Calculated properties

Calculations on FePtNi4 in Cmmm with r²SCAN yield a density of states within about 0.2 eV of the Fermi energy of 0.746 states/eV per atom, a DOS spin polarization near EF of -58.21 % and a largest atomic spin magnetic moment of 3.245 μ_B.
With r²SCAN, we obtain for tetragonal CaPt7Bi2P2 in I4/mmm an ε1 at 633 nm of -1.1 and an optical dielectric constant (imaginary part, 633 nm) of 24.
With r²SCAN, we obtain for orthorhombic Y6Co2Ge in Immm a calculated energy band gap of 0.0 eV.
With MACE-MPA-0 (machine-learned potential), we obtain for MgZn2Te3 in Cc an E_f of -0.6 eV atom⁻¹.
Calculations on tetragonal YbSe2 in P4/nmm with r²SCAN yield an absorptive part of the interband relative permittivity at 0.5 eV of 49, an absorptive part of the interband relative permittivity at 0.75 eV of 28, an absorptive part of the interband relative permittivity at 1 eV of 12, an absorptive part of the interband relative permittivity at 1.25 eV of 7.5, an absorptive part of the interband relative permittivity at 1.5 eV of 5.1 and an absorptive part of the interband relative permittivity at 2 eV of 2.3.
With r2SCAN+rVV10, we obtain for rhombohedral CuSn2TeS3 in R-3m a main component Vzz of the EFG tensor at Cu of 6.33 ×10²¹ V/m², a η of the EFG at Cu of 0.00, a magnitude of the Cu quadrupole coupling constant of 33.7 MHz, a maximum copper nuclear quadrupole resonance (NQR) frequency of 16.8 MHz, a main component Vzz of the EFG tensor at Te of 1.97 ×10²¹ V/m² and a η of the EFG at Te of 0.00.
With r2SCAN+U, we obtain for a random solid solution of Ni2Si0.875Ge0.125O4 in Fd-3m a mixing enthalpy of 0.8 meV/atom, a regular-solution interaction parameter of 0.052 eV per shared site, a net spin moment ms of 0.00 μB/atom, a density ρ of 5.42 g/cm^3 and a volume expansion relative to Vegard's rule of 0.0 %.
With r2SCAN and r2SCAN+rVV10, we obtain for MoO2F2 in Cmcm a highest LO frequency of the IR-active modes of 1018 cm^-1.
Calculations on V_O in monoclinic LaTa3O9 in P21/m (site 2e at 0.08 0.25 0.99) with r2SCAN with HSE06 band edges (remark: further charges may be stable; By its imaginary polar vibration the perfect crystal would distort at 0 K, and these numbers are for the undistorted form) yield a (1+/2+) thermodynamic transition level above the valence band edge of 4.64 eV, a (1+/2+) thermodynamic transition level below the conduction band edge of 0.01 eV, a (0/1+) thermodynamic transition level above the valence band edge of 4.65 eV and a (0/1+) thermodynamic transition level below the conduction band edge of 0.00 eV.
Calculations on orthorhombic Na2MgCuH5 in Cmc21 with r²SCAN yield an E_above_hull of 34 meV/atom, a cohesion energy of 2.37 eV atom⁻¹ and a density ρ of 2.25 g/cm^3.
Calculations on monoclinic Tl3BiNp2S6 in C2/m with r2SCAN+rVV10 shifted to the HSE06 gap yield a calculated optical absorption onset relative to Eg of 0.45 eV, an absorption threshold for vertical transitions at α = 10 μm⁻¹ of 2.67 eV, a direct-transition absorption coefficient α(589 nm) of 3.1 per μm and a η_max of an ideal 0.5 μm thick solar cell (direct transitions only) of 18.9 %.
With r2SCAN shifted to the HSE06 gap, we obtain for K3AmO4 in P2/c a RI (589 nm, ⊥ bc plane) of 1.90, a refractive index along the b axis at 589 nm of 2.20 and a refractive index nc at 589 nm of 2.76.